Calculated properties

Zn2STe (P3m1)
functional: DFT-PBEsol
volume of the conventional unit cell (4 atoms): 96.13 Å³

GaCu2 (I4/mmm)
functional: PET-MAD-S 1.6 (machine-learned potential)
conventional cell volume (6 atoms): 75.29 Å³

As2TeSeBr2 (Pm)
functional: r2SCAN+rVV10
unit cell volume: 168.2 Å³
number of atoms in the cell: 6

Si2As2Te (Cc)
functional: DFT (r2SCAN)
unit cell volume: 501.2 Å³
number of atoms in the cell: 20

Pt5S4 (P21/c)
functional: GFN1-xTB (tight binding)
volume of the unit cell: 328.7 Å³
number of formula units Z: 2
volume per atom: 18.26 Å³

PbAu2ZrSe4 (Imm2)
functional: MACE-MPA-0 (machine-learned potential)
remark: doubtful: it relaxed to a cell whose proportions differ from the given one's by over 8%
cell volume V: 414.0 Å³
number of formula units Z: 2

ZnTe (Pmmn)
functional: DFT-PBEsol
unit cell volume: 365.5 Å³
number of atoms in the cell: 12

InGa3SbAs3 (P1)
functional: DFT (r2SCAN)
cell volume: 409.9 Å³
number of atoms in the cell: 16

Ca2AgAuCu2Si4 (C222)
functional: DFT-PBEsol
unit cell volume (20 atoms): 343.3 Å³

cubic Li2S
functional: DFT-PBEsol
conventional cell volume: 180.7 Å³
number of atoms in the cell: 12

LaCuOS (P4/nmm)
functional: DFT-PBEsol
unit cell volume (8 atoms): 129.8 Å³

IrCuAl2 (P4/mmm)
functional: DFT-PBE
conventional cell volume (Z = 1): 54.17 Å³

Cd4S3Se (P-4m2)
functional: PET-OMAD-S (machine-learned potential)
unit cell volume (8 atoms): 204.4 Å³

Rb3NaPu2O9 (P-3m1)
functional: DFT (r2SCAN)
cell volume: 240.6 Å³
number of atoms in the cell: 15
volume per atom: 16.04 Å³

Sc2BiAsO6 (R3m)
functional: DFT-PBEsol
cell volume V (hexagonal axes): 434.4 Å³
number of formula units Z: 3
volume per atom: 14.48 Å³

Gd5MgAl4 (P4/mmm)
functional: DFT (r2SCAN)
unit cell volume: 248.1 Å³
number of atoms in the cell: 10
volume per atom: 24.81 Å³